{"formula": "CuAu-ordered copper indium disulfide", "sg": "P-4m2, tetragonal", "experiment": "CuInS2 (I-42d): Debye temperature 264 K (bulk)", "xc": "PBEsol", "Debye temperature from elastic constants [K]": 283.6}
{"formula": "TiPTe", "sg": "Immm, orthorhombic", "xc": "HSE06", "Debye temperature from elastic constants [K]": 483.9}
{"formula": "BaLa2SnO6", "sg": "R-3, rhombohedral", "xc": "PBEsol", "Debye temperature from elastic constants [K]": 327.6}
{"formula": "FrCs3I4", "sg": "Cmmm, orthorhombic", "xc": "N12", "Debye temperature from elastic constants [K]": 85.09}